compound & symmetry & system & method & remark & result \\
\hline
YGa₃Si & C2/m & - & r²SCAN & - & C44 37.0 GPa; C55 51.9 GPa; C66 38.1 GPa; C15 -12.5 GPa; C25 8.2 GPa; C35 -24.8 GPa \\
KSrPS₄(010) & Pnma & terminated by half a layer of S over KSrPS₂, from the bulk band edges & r2SCAN+rVV10 & - & valence band maximum below the vacuum level 6.0 eV \\
La2MnTiS6 & P21/c & at 300 K & r²SCAN & - & cutoff frequency for 50% of the phonon heat transport in 100 nm grains 50 cm^-1; cutoff frequency for 90% of the phonon heat transport in 100 nm grains 174 cm^-1 \\
2H-PbI2 & P-3m1 & holes & r2SCAN with spin–orbit coupling & - & absolute Seebeck coefficient S(T = 900 K) at doping level N = 1e+18 cm⁻³ 751 uV/K; absolute Seebeck coefficient S(T = 900 K) at doping level N = 1e+19 cm⁻³ 553 uV/K; absolute Seebeck coefficient S(T = 900 K) at doping level N = 1e+20 cm⁻³ 359 uV/K; absolute Seebeck coefficient S(T = 900 K) at doping level N = 1e+21 cm⁻³ 182 uV/K \\
VFe₄Ge & C2/m & - & r²SCAN & - & free-carrier plasma frequency 3.66 eV; root mean square (RMS) electron velocity on the Fermi surface 3.21 ×10⁵ m/s; ρλ 13.5 ×10⁻¹⁶ Ω m²; minimum plasma frequency 2.99 eV; maximum Drude plasma frequency 4.26 eV; ρλ along the most favorable axis 10.5 ×10⁻¹⁶ Ω m² \\
Co₃Al₂Si₃O₁₂ & Ia3̄d & - & r2SCAN+rVV10 & - & bulk elastic modulus 193 GPa \\
TaNbCrMn & P4mm & - & r²SCAN & - & m(Ta) -0.19 μ_B; m(Nb) -0.24 μ_B; m(Cr) 0.96 μ_B; m(Mn) 0.33 μ_B \\
TaMoCr₂C₂ & Pm & - & r2SCAN+rVV10 & - & formation energy -0.2 eV/atom \\
Ta₄Nb₄Mo₃ & C2/m & - & r²SCAN & - & free-carrier plasma frequency 5.69 eV; root mean square (RMS) electron velocity on the Fermi surface 4.63 ×10⁵ m/s; ρλ 7.92 ×10⁻¹⁶ Ω m²; minimum plasma frequency 5.42 eV; maximum Drude plasma frequency 6.10 eV; ρλ along the most favorable axis 7.08 ×10⁻¹⁶ Ω m² \\
Zr₃Fe₂Ge₄ & C2/m & - & r²SCAN & - & cell volume per atom 17 Å³/atom \\
ScMgAgSn & Pmmm & - & r²SCAN & - & magnitude of the Mg quadrupole coupling constant 4.30 MHz; highest Mg NQR frequency 1.15 MHz; principal EFG component V_zz at the Ag site 3.45 ×10²¹ V/m²; η_Q(Ag) 0.25; principal EFG component V_zz at the Sn site 20.0 ×10²¹ V/m²; η_Q(Sn) 0.33 \\
TiNi₂Ga & P4/mmm & fixed TiNi₂Al cell & PBEsol+DMFT & - & largest long-lived d-shell local moment in the paramagnetic state 0.145 μ_B; largest instantaneous d-shell magnetic moment 1.607 μ_B; quasiparticle mass enhancement 1/Z 1.266 \\
Mg₃Ga₄Al₂ & C2/m & - & r²SCAN & - & G 23.3 GPa; Young modulus 61.9 GPa; Poisson ratio 0.33; D_calc 3.87 g/cm³; K 57.3 GPa; universal anisotropic index 0.96 \\
CaIrZn2 & Cmcm & - & r²SCAN & - & bandgap calculated with spin–orbit coupling (SOC) 0.00 eV \\
Cu(111) on a rock salt-structured TaN(110) substrate & - & - & r2SCAN+rVV10 & - & equilibrium interface separation d_eq 2.20 Å \\
amorphous Se₀.₅Te₀.₄₅Sb₀.₀₅ & - & - & r2SCAN+rVV10 & a learned potential made the glass & material density 5.202 g/cm³; Young modulus 17.1 GPa; CN_avg 2.25; average bond length 2.631 Å; energy of formation ΔE_f 0.0753 eV/atom \\
Na₃LaY₂Se₆ & C2/m & - & HSE & - & computed band-gap energy 2.8 eV \\
ZnIn9Bi2 & P4/mmm & - & r²SCAN & - & formation energy 0.1 eV/atom \\
Ca₂LaSbO₆ & P2₁/c & - & HSE & - & computed direct gap E_g^dir 5.77 eV \\
ScB4N5 & I-4m2 & - & GGA-PBEsol & - & minimum optical phonon frequency ω_min at the Γ point (imaginary modes negative) 41.44 cm^-1 \\
RbMo(SO4)2 & P-3 & - & r2SCAN+U & - & electron effective mass m* 8.80 m0 \\
Cs₂PbS₂ & P2₁/c & - & r2SCAN+rVV10 shifted to the HSE06 gap & - & computed onset energy in excess of the band gap E_g 0.41 eV; energy at which direct absorption first reaches 10 per micrometre 3.29 eV; direct-transition absorption coefficient α(589 nm) 0.00 per μm; limiting efficiency of a 0.5-micrometre-thick solar cell based on the direct absorption spectrum 6.3 % \\
Pd₃Pt₄Sb & I4/mmm & - & r²SCAN & - & interband ε_2 at 3 eV 13; interband ε_2 at 5 eV 6.0 \\
HgCr2S4 & Fd-3m & - & r²SCAN & - & principal EFG component V_zz at the Hg site 0.00 ×10²¹ V/m²; principal EFG component V_zz at the Cr site -1.31 ×10²¹ V/m²; η_Q(Cr) 0.00; magnitude of the Cr quadrupole coupling constant 4.73 MHz; highest Cr NQR frequency 2.37 MHz; principal EFG component V_zz at the S site 4.67 ×10²¹ V/m² \\
RbSnH & Ama2 & on the lattice of KSnH & HSE & - & computed minimum direct band gap 1.060 eV \\
Pnma Ru2Si(001) on Pm-3m YPt3(100) & - & - & r2SCAN+rVV10 & - & work of separation per unit area 3.96 J/m^2; shortest distance across the interface 2.28 Å; contact potential difference Φ(Ru₂Si) − Φ(YPt₃) -0.70 eV \\
Ca₄Ga₂Al & R3̄m & - & r²SCAN & - & principal EFG component V_zz at the Ga site -0.71 ×10²¹ V/m²; η_Q(Ga) 0.00; magnitude of the Ga quadrupole coupling constant 2.94 MHz; highest Ga NQR frequency 1.47 MHz; principal EFG component V_zz at the Al site -0.09 ×10²¹ V/m²; η_Q(Al) 0.00 \\
1T-TaS₂ & P3̄m1 & Ti_Ta center, 1 of 9 replaced & rVV10 & - & electronic density of states near the Fermi level (within about 0.4 eV) 0.491 states/eV per atom \\
GaSbO₃ & R3m & - & HSE & - & computed band-gap energy 4.1 eV \\
SrAlO(BO₃) & Pccn & - & r²SCAN & - & number of 3p electrons per aluminum atom in filled states 0.7; band center ε_3p − E_VBM of occupied Al states -3.31 eV; number of 2p electrons per boron atom in filled states 1.1; band center ε_2p − E_VBM of occupied B states -4.20 eV; number of 2p electrons per oxygen atom in filled states 5.1; band center ε_2p − E_VBM of occupied O states -2.28 eV \\
ZrRuCoAl & F-43m & - & r²SCAN & without LO-TO splitting & top zone-centre optical mode 299 cm^-1 \\
KBi₂CuS₄ & Cmc2₁ & - & r²SCAN & - & C44 16.8 GPa; C55 17.3 GPa; C66 27.2 GPa \\